First-principles data

When La8Rh2IrPt [P2/m, monoclinic] is calculated with r2SCAN meta-GGA, the states at the Fermi level is 0.91 per eV per atom.
We ran r2SCAN meta-GGA on Ca5Ag2Al [I4/mcm, tetragonal] and found that its states at the Fermi level is 0.58 per eV per atom.